crystal, space group, system, theory, remark, result
orthorhombic CrIrRu₅Ti, Amm2, -, DFT-r2SCAN, -, longest Cr bond length in the first coordination shell 2.771 Å
LaCo2B2C, I4/mmm, -, DFT-r2SCAN, -, electric field gradient Vzz at C -1.78 ×10²¹ V/m²; (Vxx − Vyy)/Vzz at the C site 0.00
film of a-Al₀.₉Hf₀.₁O₁.₅₅ on 1L-MoS₂, -, -, dielectric-dependent PBE0, a learned potential made the glass; this method failed its lab check, computed band-gap energy of the gate insulator 7.106 eV
tetragonal BiGaO₂S, P4mm, -, DFT-r2SCAN, -, Kurtz–Perry effective second-harmonic generation coefficient dKP 15.1 pm/V; largest nonlinear optical coefficient d with fundamental and second harmonic polarised in the same direction 17.4 pm/V; Miller's rule coefficient Δ 0.094 pm/V
(101)-oriented tetragonal C₄Hf₄Nb surface, I4/m, "top layer Hf, then C, Hf and C", DFT-r2SCAN, -, azimuthally averaged tensile surface stress 1.0 N/m
Pd4In3, R-3, "Pb substituting for In, 1 in 12", DFT (LDA), doubtful: it includes the strain energy of another functional's geometry, substitution energy 0.9 eV
ZrNbO4, I41md, -, DFT-r2SCAN, "has imaginary modes; may be too low, without LO-TO splitting", frequency of the highest phonon mode 709 cm-1
tetragonal AgGaSe₄Sn, I4̄, -, r2SCAN+rVV10, -, electric field gradient Vzz at Ag 2.53 ×10²¹ V/m²; (Vxx − Vyy)/Vzz at the Ag site 0.00; electric field gradient Vzz at Ga -0.78 ×10²¹ V/m²; (Vxx − Vyy)/Vzz at the Ga site 0.00; absolute value of eQV_zz/h at the gallium nucleus 3.24 MHz; frequency of the uppermost Ga NQR line 1.62 MHz